Simulation summary

Formula & Space group & Case & Method & Remark & Result \\
\hline
monoclinic Cu$_2$UO$_2$(PO$_4$)$_2$ & C2/m, #12 & neutral copper monovacancy (VCu), at the Cu-rich extreme & r²SCAN & - & unrelaxed formation energy E$_f$ 4.81 eV; total moment difference (final − initial) 1 Bohr magnetons \\
rhombohedral platinum disulfide & R-3m, #166 & neutral sulfur monovacancy (VS), at the S-rich extreme & r2SCAN+rVV10 & - & unrelaxed formation energy E$_f$ 2.24 eV; total moment difference (final − initial) 0.0 Bohr magnetons \\
rhombohedral Zr$_2$Te$_3$ & R-3, #148 & neutral tellurium monovacancy (VTe), at the Te-rich extreme & r2SCAN+rVV10 & - & unrelaxed formation energy E$_f$ 4.10 eV; total moment difference (final − initial) 0.0 Bohr magnetons \\
orthorhombic Ti$_4$InN & Cmcm, #63 & neutral nitrogen monovacancy (VN), at the N-rich extreme & r²SCAN & - & unrelaxed formation energy E$_f$ 4.41 eV; total moment difference (final − initial) -0.6 Bohr magnetons \\
calcium-ferrite-type CaGa$_2$O$_4$ & - & neutral oxygen monovacancy (VO), 4c position, (x, y, z) = (0.08, 0.25, 0.57), oxygen-rich environment & r²SCAN & - & unrelaxed formation energy E$_f$ 5.91 eV; total moment difference (final − initial) 0.0 Bohr magnetons \\
hexagonal WMo$_3$S$_8$ & P-6m2, #187 & neutral sulfur monovacancy (VS), 2h (1/3, 2/3, z) site with z = 0.44, under sulfur-rich conditions & r2SCAN+rVV10 & - & unrelaxed formation energy E$_f$ 3.26 eV; total moment difference (final − initial) 0.0 Bohr magnetons \\
rhombohedral BiSb$_3$Te$_6$ & R-3m, #166 & neutral bismuth monovacancy (VBi), at the Bi-rich extreme & r2SCAN+rVV10 & - & unrelaxed formation energy E$_f$ 1.65 eV \\
orthorhombic BaSrZn$_4$ & Immm, #71 & neutral strontium monovacancy (VSr), at the Sr-rich extreme & r²SCAN & - & unrelaxed formation energy E$_f$ 2.71 eV \\
spinel zinc thioaluminate & - & neutral zinc monovacancy (VZn), at the Zn-rich extreme & r²SCAN & - & unrelaxed formation energy E$_f$ 4.63 eV; total moment difference (final − initial) 2 Bohr magnetons \\
Co2Ta9S6 & P-62m & neutral Co vacancy, Co-rich & r²SCAN & - & unrelaxed formation energy E$_f$ 2.00 eV; total moment difference (final − initial) 1 Bohr magnetons \\
cubic Ba$_3$Rh$_4$Ge$_4$ & I-43m, #217 & neutral rhodium monovacancy (VRh), at the Rh-rich extreme & r²SCAN & - & unrelaxed formation energy E$_f$ 2.20 eV; total moment difference (final − initial) 0.0 Bohr magnetons \\
rhombohedral Fe$_3$AlC & R-3m, #166 & neutral aluminum monovacancy (VAl), at the Al-rich extreme & r²SCAN & - & unrelaxed formation energy E$_f$ 2.84 eV; total moment difference (final − initial) 0.6 Bohr magnetons \\
Bi2RuO6 & C2/m & neutral Bi vacancy, site 4i at 0.18 0 0.61, Bi-rich & r²SCAN & - & unrelaxed formation energy E$_f$ 7.23 eV \\
ZB indium arsenide & - & neutral arsenic monovacancy (VAs), at the As-rich extreme & r2SCAN+rVV10 & - & unrelaxed formation energy E$_f$ 2.69 eV; total moment difference (final − initial) 0.9 Bohr magnetons \\
monoclinic molybdenum sesquisulfide & P2$_1$/m, #11 & neutral molybdenum monovacancy (VMo), Wyckoff position 2e at (0.31, 0.25, 0.51), Mo-rich limit & r²SCAN & - & unrelaxed formation energy E$_f$ 1.89 eV \\
hexagonal cesium tetrafluoroaluminate & P-62m, #189 & neutral aluminum monovacancy (VAl), at the Al-rich extreme & r²SCAN & - & unrelaxed formation energy E$_f$ 18.82 eV; total moment difference (final − initial) 1 Bohr magnetons \\
Mg3CdTe4 & P-43m & neutral Te vacancy, Te-rich & r2SCAN+rVV10 & - & unrelaxed formation energy E$_f$ 4.31 eV; total moment difference (final − initial) 0.0 Bohr magnetons \\
BaZn2Sb2 & Pnma & neutral Sb vacancy, site 4c at 0.48 0.25 0.84, Sb-rich & r2SCAN+rVV10 & ends as Zn on Sb's site beside a vacancy of Zn & unrelaxed formation energy E$_f$ 2.91 eV \\
cubic LiMg$_2$Tl & Fm-3m, #225 & neutral thallium monovacancy (VTl), at the Tl-rich extreme & r²SCAN & - & unrelaxed formation energy E$_f$ 1.72 eV \\
cubic Ni$_2$TiGe & Fm-3m, #225 & neutral nickel monovacancy (VNi), at the Ni-rich extreme & r²SCAN & - & unrelaxed formation energy E$_f$ 0.40 eV; total moment difference (final − initial) 0.0 Bohr magnetons \\
HfNiAl & P-62m & neutral Ni vacancy, site 1a at 0 0 0, Ni-rich & r²SCAN & - & unrelaxed formation energy E$_f$ 2.18 eV; total moment difference (final − initial) 0.0 Bohr magnetons \\
orthorhombic tin monosulfide & Pnma, #62 & neutral sulfur monovacancy (VS), at the S-rich extreme & r2SCAN+rVV10 & - & unrelaxed formation energy E$_f$ 2.77 eV; total moment difference (final − initial) 0.0 Bohr magnetons \\
rhombohedral SrRu$_2$O$_8$ & R-3, #148 & neutral strontium monovacancy (VSr), at the Sr-rich extreme & r²SCAN & - & unrelaxed formation energy E$_f$ 8.19 eV; total moment difference (final − initial) -2 Bohr magnetons \\
monoclinic Ag$_2$ZnSiO$_4$ & Pc, #7 & neutral oxygen monovacancy (VO), Wyckoff position 2a at (0.62, 0.4, 0.71), O-rich limit & r²SCAN & - & unrelaxed formation energy E$_f$ 4.75 eV; total moment difference (final − initial) 0.0 Bohr magnetons \\